DFT results

| compound | symmetry | system | method | result |
|---|---|---|---|---|
| (110) Gd2Cu2In surface | P4/mbm | terminated by half a layer of In, with Gd beneath | DFT-r2SCAN | outer atoms move out from slab middle (In) -0.22 Å |
| (010) barium metatantalate surface | Pbam | terminated by half a layer of Ba, with O beneath | DFT-r2SCAN | outer atoms move out from slab middle (Ba) -0.58 Å |
| (10-10) 2H-indium(III) arsenide surface | - | InAs-terminated, with InAs beneath | r2SCAN+rVV10 | outer atoms move out from slab middle (In) -0.56 Å; outer atoms move out from slab middle (As) 0.30 Å |
| (010) KAlH4P4O14 surface | P-1 | terminated by half a layer of KH2, with O beneath | r2SCAN+rVV10 | outer atoms move out from slab middle (K) -0.18 Å |